First-principles data

Formula & Symmetry & System & Method & Mean LTC at 300 K (phonon Boltzmann equation, machine-learned force field) [W m⁻¹ K⁻¹] & Average lattice thermal conductivity without isotope scattering at 300 K from the Boltzmann transport equation with a machine-learned interatomic potential [W m⁻¹ K⁻¹] & Average phonon linewidth-to-frequency ratio at 300 K from the Boltzmann transport equation with a machine-learned interatomic potential [%] & Coherence fraction κ_C/κ_L at 300 K (MLIP, BTE) [%] & MLIP-BTE ratio of four-phonon to total scattering for heat-conducting modes at T = 300 K [%] & Phonon MFP at 50% of cumulative κ_L at 300 K from the Boltzmann transport equation with an MLIP [nm] \\
\hline
YZnAsO & #129 & temperature: 300 & Boltzmann equation in PET-MAD, on a structure that the potential relaxed and DFT didn't & 4.87 & 4.89 & 3.10 & 4.00 & 6.0 & 14.0 \\